Task: estimate the r2SCAN+rVV10 result for hexagonal UHBr₂ (No. 194).
Answer: distance between the nearest uranium and hydrogen atoms 2.29 Å and distance between the nearest uranium and bromine atoms 3.02 Å

Q: What does r2SCAN+rVV10 give for tetragonal VIrRh₂ (No. 123) (remark: doubtful: it includes the strain energy of another functional's geometry)?
A: The ΔH_mix relative to VIr₃ (Pm3̄m) and VRh₃ (Pm3̄m) is -6.960 meV per atom.

Q: What does PET-OMAD-S (machine-learned potential) give for tetragonal Sb₄AlNAs₄ (No. 82) (+1% uniaxial strain along [110]) (remark: doubtful: the cells may differ in a second way, such as a distortion that only some of them made, so their differences needn't come from the stated change)?
A: The E(ε) − E(0) is -0.008 meV per atom and the uniaxial stress σ (positive in tension) is 0.182 GPa.

Q: What does PET-MAD-S 1.6 (machine-learned potential) give for ZrHfN2 (Pmmn)?
A: The softest optical mode frequency at q = 0 (negative if unstable) is 105.6 cm⁻¹.

Q: What does r2SCAN-L give for monoclinic LaYSc₂O₈ (No. 8) (remark: doubtful)?
A: The harmonic average of the effective mass of holes over crystal directions is 2.610 mₑ.

Task: estimate the r2SCAN+rVV10 result for a rhombohedral CrBr₃(0001)/cubic Si(110) stack.
Answer: interfacial work of separation 0.22 J/m^2, minimum atom–atom distance between film and substrate 3.31 Å and interface dipole 0.11 eV

Q: What does HSE06 give for Na6CaBr8 (Fm-3m)?
A: The calculated electronic band gap is 5.6 eV.

Task: estimate the r²SCAN result for a (101̄0) slab of hexagonal Sc₃NiAl₃Ge₂ (No. 189) (terminated by Sc over Ge).
Answer: displacement of surface scandium atoms away from the middle of the slab -0.13 Å

Q: What does HSEsol give for Nb6TaZn (I4/mmm)?
A: The near-Fermi-level density of states (DOS, window half-width ≈ 0.2 eV) is 0.903 states/eV per atom.

Task: estimate the r²SCAN result for tetragonal HfNiCuSi₂ (No. 119).
Answer: electron-phonon resistivity at 300 K 12 μΩ·cm

Task: estimate the r²SCAN result for monoclinic ordered Sn₀.₇₅Ge₀.₂₅Se₂ (No. 5).
Answer: v_L (polycrystal) 2.403 km s⁻¹, isotropic aggregate V_S 1.384 km s⁻¹ and Debye characteristic temperature from elastic data 144.8 K

Q: What does r²SCAN give for tetragonal SrMgCuSn₂ (No. 119)?
A: The abs(C_Q) for Mg is 3.76 MHz, the position of the highest-frequency peak in the magnesium NQR spectrum is 1.13 MHz, the copper electric field gradient (V_zz) is -0.81 ×10²¹ V/m², the (V_xx − V_yy)/V_zz at the Cu site is 0.00, the abs(C_Q) for Cu is 4.31 MHz and the position of the highest-frequency peak in the copper NQR spectrum is 2.16 MHz.

Task: estimate the rSCAN result for hexagonal Y₃AgAl₅ (No. 189).
Answer: cell volume per atom 21 Å^3/atom

Q: What does r²SCAN give for the (001) surface of Ca3Ag3Al (C2/m) (ending in CaAg over Ca)?
A: The vacuum work function is 3.0 eV.

Task: estimate the r²SCAN result for orthorhombic HoWB₄ (No. 55) (at 600 K).
Answer: wavenumber below which vibrational modes carry 50% of the heat current 86 cm⁻¹ and wavenumber below which vibrational modes carry 90% of the heat current 158 cm⁻¹

Q: What does r²SCAN give for TiNi3-type ThPd₃ (No. 194)?
A: The ε_1 at 633 nm is 16 and the dielectric loss factor ε″ at 633 nm wavelength is 17.

Task: estimate the r2SCAN+U result for trigonal Cu₃ScGa₂O₆ (No. 164).
Answer: ΔE_f -1.9 eV/atom

Task: estimate the r²SCAN result for orthorhombic Fe₂Ni₅Ir (No. 55).
Answer: cell volume per atom 11 Å^3/atom

Task: estimate the r²SCAN result for Nb6FeRu (I4/mmm).
Answer: bulk elastic modulus 191 GPa

Task: estimate the r²SCAN result for tetragonal HfPdAg (No. 129).
Answer: C11 192 GPa, C12 148 GPa, C13 100 GPa, C33 256 GPa, C44 62.9 GPa and C66 111 GPa

Task: estimate the r²SCAN result for Ta2VPtN (P4/mmm).
Answer: abs(C_Q) for V 7.12 MHz, position of the highest-frequency peak in the vanadium NQR spectrum 1.53 MHz, nitrogen electric field gradient (V_zz) 0.56 ×10²¹ V/m², (V_xx − V_yy)/V_zz at the N site 0.00, abs(C_Q) for N 0.275 MHz and position of the highest-frequency peak in the nitrogen NQR spectrum 0.206 MHz

Q: What does r2SCAN+rVV10 give for triclinic C₁₈H₁₂N₆ (No. 2)?
A: The mean atoms-in-molecules (AIM) basin volume for C is 9.6 Å^3, the mean atoms-in-molecules (AIM) basin volume for H is 6.0 Å^3 and the mean atoms-in-molecules (AIM) basin volume for N is 15.6 Å^3.

Task: estimate the r2SCAN+rVV10 result for monoclinic C₄H₆CuO₆ (No. 14).
Answer: ΔE_f -0.8 eV/atom

Q: What does r2SCAN with HSE06's shift give for amorphous In–Ge–Se (13 at.% In, 25 at.% Ge and 62 at.% Se) (remark: a learned potential made the glass; this method failed a lab check: Tauc gap, between like materials)?
A: The calculated optical band gap (Tauc) is 1.365 eV.